{"formula": "SrGe2", "sg": "#164", "xc": "DFT (r2SCAN)", "plasma frequency along the a axis [eV]": 1.8, "ħω_p,c [eV]": 1.0}